Computed values

DFT-r2SCAN predicts that the (001) surface of Hf2CoAu (space group P21/m) (12.2 Å film) has a work function of 3.14 eV. r²SCAN, for the best-conducting or the mean polarisation gives cubic IrSn2 (space group #225) (remark: above a zero of ε1 at 2.32 eV that is too damped to count) an energy of the lowest plasmon for the best-conducting or the mean polarisation of 16.45 eV.